DFT results

formula	space group	system	theory	remark	result
AuLa3S6	P-1	-	r2SCAN+rVV10	-	ΔE(VB1–VB2) 0.02 eV
cubic MgO(100)/SiC(110) [F-43m] interface	-	-	r2SCAN+rVV10	-	W_sep 1.85 J/m2; shortest film–substrate distance 1.74 Å; interfacial dipole shift -2.40 eV
Tl3PbI5	P212121	-	r2SCAN+rVV10	-	E_hull 4 meV/atom; E_coh per atom 2.67 eV per atom; crystallographic density D_x 6.99 g/cm3; formation energy per atom including spin-orbit coupling -0.645 eV per atom
Ca5Zr3Ge7TeO28	P2/m	-	r²SCAN	-	average volume per atom 10.9 Å^3/atom
Co3La3Sb	P6_3/m	-	SevenNet-0 (machine-learned potential)	-	bulk modulus B 50 GPa
AsSeY	Pnma	neutral point defect Vac_Se, at the Se-rich extreme	r²SCAN	-	formation energy E_f 3.52 eV
C15H13N3O5	P-1	-	r2SCAN+SOC	-	energy separation of the spin-split valence bands 0.00 meV; valence-band linear Rashba/Dresselhaus spin-splitting coefficient 0.00 eV Å; CB spin splitting 0.00 meV; SOC-induced spin-splitting parameter α (conduction band) 0.00 eV Å
yttrium calcium oxyborate	Cm	-	r²SCAN	-	shear modulus of elasticity 45 GPa; Young's modulus (Y) 119 GPa
Sc5Rh6Zn	Immm	-	r²SCAN	-	wavelength at the reflectance minimum 420 nm; reflectance at the dip minimum 33 %
Ag2ClI	P3m1	+1% uniaxial strain along [11-20]	GGA-PBEsol	-	lattice parameter a 4.381 Å; c lattice constant 7.037 Å; crystallographic density D_x 5.328 g/cm3; average nearest-neighbour interatomic distance 2.618 Å; shortest Ag nearest-neighbour distance 2.551 Å; largest Ag–ligand distance in the first coordination shell 2.780 Å
BaMnO2Se	Cmcm	-	r²SCAN	-	magnitude of e²qQ/h at the Mn site 85.8 MHz; highest Mn NQR frequency 25.7 MHz; principal component of the electric field gradient at the oxygen site -4.21 ×10²¹ V/m²; O quadrupolar asymmetry parameter η_Q 0.49; magnitude of e²qQ/h at the O site 2.61 MHz; highest O NQR frequency 0.750 MHz
Mo0.75W0.25Se2 on PtS2	-	-	r2SCAN+rVV10 with HSE06 band edges	this method failed a lab check: barrier for holes	VBM of PtS2 relative to Mo0.75W0.25Se2 -1.29 eV
K2Pb2S2Te	C2/m	-	r2SCAN+rVV10	-	E_f -0.80 eV per atom
SSc6Se5	C2/m	-	r²SCAN	-	crystallographic density D_x 4.80 g/cm3; energy relative to the most stable decomposition products 14 meV/atom; E_coh per atom 5.20 eV per atom; DOS at the Fermi level 0.12 per eV per atom
In3ScSe6Y2	C2/m	-	r2SCAN+rVV10	-	E_f -1.45 eV per atom
Ti2Mo2C3	C2/m	on the lattice of Ti2Cr2C3	GGA-PBEsol	-	wavenumber of the lowest-lying optical phonon at the Brillouin zone centre (negative if imaginary) 176.5 cm-1
GaMoO3	C2/c	-	r2SCAN+U	-	magnetization M 0.00 μB/atom
AuCa2LaSe4	Cmmm	-	HSE	doubtful	m_h* (harmonic average over directions) 0.330 m_0
GeSe4Sn	C2/m	+1.5% biaxial strain in (100), no Poisson relaxation	optB88-vdW	-	wavenumber of the lowest-lying optical phonon at the Brillouin zone centre (negative if imaginary) 57.90 cm-1
Cl2Tl2Zn	I4/mmm	-	PET-MAD-S 1.6 (machine-learned potential)	-	average volume per atom 37.0 Å^3/atom
Mo3S5Se3V	Pm	neutral vanadium-on-Se antisite defect (site 2 of 3), 24-atom cell, μ_i = μ_i(pure element)	MACE-MPA-0 (machine-learned potential)	doubtful: it includes the strain energy of another functional's geometry	formation energy E_f 2.82 eV
calcium metavanadate	C2/m	point defect H_i	r2SCAN with HSE06 band edges	-	ZPL energy for hole capture by the 0 charge state 2.97 eV; d_FC (hole capture, initial charge state 0) 0.88 eV; average vibrational quantum for hole capture by a center of charge 0 93 meV; Huang–Rhys factor S (lower bound, hole capture, q = 0) 9.5; classical activation barrier to radiationless hole capture at a centre of charge 0 1.23 eV; free-to-bound emission peak (radiative hole capture, initial q = 0) 2.09 eV
perovskite dysprosium cobaltite	-	-	r²SCAN	-	bulk modulus B 225 GPa
As7Ga8Sb	F-43m	point defect Mg_Ga, on the 16e position, fractional coordinates 0.62, 0.62, 0.62	r2SCAN with HSE06 band edges	-	charge-state transition level (1-/0) referenced to the VBM 0.03 eV; charge-state transition level (1-/0) under the CBM 0.88 eV